Computed values

KNCO in No. 160 was studied in MACE-MPA-0 (machine-learned potential), where its unit cell volume (hexagonal axes) equals 243.2 Å³, its number of atoms in the cell equals 12 and its volume per atom equals 20.27 Å³.
Within PBE+U, BaMn2As2 in I4/mmm is found to have a unit cell volume (Z = 2) of 251.0 Å³.
Within SevenNet-l3i5 (machine-learned potential), BiScO₂S in No. 99 is found to have a unit cell volume (5 atoms) of 90.32 Å³.
Pd₈GaTe₂ in No. 2 was studied in PET-OMAD-S (machine-learned potential), where its unit cell volume equals 179.8 Å³ and its number of formula units Z equals 1.
Sm₂Ti₂O₅S₂ in No. 139 was studied in DFT-r2SCAN, where its unit cell volume (22 atoms) equals 335.9 Å³.
Within TPSS, CdIn₇ in No. 225 is found to have a unit cell volume (32 atoms) of 821.2 Å³ and a volume per atom of 25.66 Å³.
YAgS₂ in No. 25 was studied in optB88-vdW, where its unit cell volume equals 83.99 Å³, its number of formula units Z equals 1 and its volume per atom equals 21.00 Å³.
Nb₅Ir₄Pd in No. 123 was studied in SevenNet-0 (machine-learned potential), where its unit cell volume equals 163.1 Å³ and its number of atoms in the cell equals 10.